Computed values

Li–O in Al27Ga9N36 / VASP (PBE+U) / transition level referenced to the VBM 1.254 eV / activation energy for hole capture 0.166 eV / log₁₀ of the hole capture coefficient Cp -6.51 cm³/s / DLTS peak temp. 549 K
sodium–sulfur complex in Al32In4N36 / VASP (PBE+U) / transition level referenced to the VBM 1.560 eV / log₁₀ of the hole capture coefficient Cp -9.72 cm³/s / DLTS peak temp. 799 K / radiative capture coefficient Cn 0.0724 10⁻¹³ cm³/s
(Be, O) defect pair in the Ga22In14N36 layer (d = 6 nm) / VASP (PBE+U) / transition level referenced to the VBM 0.2375 eV
Hg impurity in 1000-nm-thick Ga19In17N36 with a doping concentration of 3 × 10¹⁶ cm⁻³ / VASP (HSE06 on PBE+U geometries) / transition level referenced to the VBM 0.7583 eV / open-circuit photovoltage 1.34 V
Ba in 30 nm of Al4Ga18In14N36 / VASP (HSE06 on PBE+U geometries) / transition level referenced to the VBM 1.128 eV / electron capture barrier 0.111 eV / log10(τ_SRH) -8.72 s / common logarithm of the IQE at 10 amperes per square centimeter -1.40 %
Li–O in 10 nm of Ga17In19N36 / VASP (PBE+U) / transition level referenced to the VBM 0.6689 eV / log10(τ_SRH) -9.22 s / IQE (1000 A/cm²) 1.30 %
Ca dopant in AlN / VASP (PBE+U) / transition level referenced to the VBM 1.197 eV / activation energy for hole capture 0.219 eV / DLTS peak temp. 575 K
Mg in Al8Ga28N36 / HSE06 with charge correction, and PBE+U band edges corrected to HSE06 / transition level referenced to the VBM 0.4138 eV
Ba in 10 nm of Ga26In10N36 / VASP (PBE+U) / transition level referenced to the VBM 1.030 eV / electron capture barrier 0.324 eV / log10(τ_SRH) -5.82 s / IQE (1000 A/cm²) 53.5 %
sodium–oxygen complex in a film of Ga15In21N36 of thickness 400 nm and dopant density 1×10¹⁷ cm⁻³ / VASP (PBE+U) / transition level referenced to the VBM 0.8895 eV / log10(τ_SRH) -9.04 s / open-circuit photovoltage 0.925 V
Sb dopant in GaN / VASP (PBE+U) / transition level referenced to the VBM 0.8243 eV / activation energy for hole capture 0.306 eV / log₁₀ of the hole capture coefficient Cp -9.67 cm³/s / emission energy 2.20 eV
C in Al13Ga23N36 / VASP (PBE+U) / transition level referenced to the VBM 1.157 eV / DLTS peak temp. 558 K / emission energy 2.45 eV / radiative capture coefficient Cn 0.397 10⁻¹³ cm³/s
calcium in a 700 nm film of Ga17In19N36 with a doping density of 1×10^17 cm^-3 / VASP (HSE06 on PBE+U geometries) / transition level referenced to the VBM 0.5157 eV / log10(τ_SRH) -8.41 s / open-circuit photovoltage 1.09 V / log₁₀ of the dark current density J_dark -17.7 A/cm²
Mg dopant in Al9Ga27N36 / VASP (PBE+U) / transition level referenced to the VBM 0.3950 eV / log₁₀ of the hole capture coefficient Cp -4.51 cm³/s / DLTS peak temp. 158 K / radiative capture coefficient Cn 0.695 10⁻¹³ cm³/s
Ca dopant in Al16Ga20N36 / VASP (HSE06 on PBE+U geometries) / transition level referenced to the VBM 0.9981 eV / log₁₀ of the hole capture coefficient Cp -6.65 cm³/s / DLTS peak temp. 450 K / radiative capture coefficient Cn 0.179 10⁻¹³ cm³/s